We ran r²SCAN+rVV10 on Tl5LaSe4 [C2/m] and found that its formation energy is -0.90 eV/atom.

We ran r2SCAN on La3Y4In4 [Immm] and found that its formation energy is -0.45 eV/atom.

We ran PBEsol on RhFe [I41/amd, #141] and found that its formation energy is 0.02 eV/atom.

When Li3AgPu2S6 [C2/m, #12] is calculated with r2SCAN, the formation energy is -1.50 eV/atom.

We ran r2SCAN on Li4SrSi2S2 [P-3m1, #164] and found that its formation energy is -1.08 eV/atom.

We ran r2SCAN on NpAm2N4 [Pbam, #55] and found that its formation energy is -1.32 eV/atom.

We ran r2SCAN on Sr5Pt2Ag [I4/mcm] and found that its formation energy is -0.60 eV/atom.

We ran HSE06 on VW2NbC4 [Cmmm, #65] and found that its formation energy is -0.18 eV/atom.

We ran r²SCAN+rVV10 on AuRhS2 [P63/mmc, #194] and found that its formation energy is -0.48 eV/atom.

We ran vdW-DF-C09 on HfZrB2 [P4/mmm, #123] and found that its formation energy is -0.51 eV/atom.

When KIrS2 [R-3m, #166] is calculated with optB86b-vdW (remark: doubtful: it includes the strain energy of another functional's geometry), the formation energy is -0.85 eV/atom.

We ran r2SCAN on Mg4MoRh5 [P4/mmm, #123] and found that its formation energy is -0.39 eV/atom.

When Ba2GeAs2 [P21/c, #14] is calculated with r2SCAN, the formation energy is -1.10 eV/atom.

We ran SevenNet-l3i5 (machine-learned potential) on cubic Rb2KGaF6 and found that its formation energy is -2.87 eV/atom.

When Ba3In4Bi4 [Immm, #71] is calculated with r²SCAN+rVV10, the formation energy is -0.65 eV/atom.

When KCuCrSe2S [P21/m, #11] is calculated with r2SCAN, the formation energy is -0.87 eV/atom.

When Bi2Si3O9 [P63/m] is calculated with PBEsol, the formation energy is -2.32 eV/atom.

When Nb4NiGe [I422, #97] is calculated with r2SCAN, the formation energy is -0.34 eV/atom.

When TlAgSe2 [P-31m, #162] is calculated with optB88-vdW, the formation energy is 0.09 eV/atom.

In experiments on YCl3 (C2/m), the formation enthalpy is -234.8 kcal/mol (298 K, solution calorimetry). We ran vdW-DF3-opt2 on YCl3 [C2/m] and found that its formation energy is -2.50 eV/atom.

When Ni3Pt12Cu [P4/mmm, #123] is calculated with r2SCAN, the formation energy is -0.10 eV/atom.

When Ti2VCN2 [Cm, #8] is calculated with r2SCAN (remark: doubtful), the formation energy is -1.09 eV/atom.

When Ti6Zn2C [P4/mmm, #123] is calculated with HSE06, the formation energy is -0.34 eV/atom.

We ran r2SCAN on Ni6AuAg3In2 [P3m1] and found that its formation energy is 0.11 eV/atom.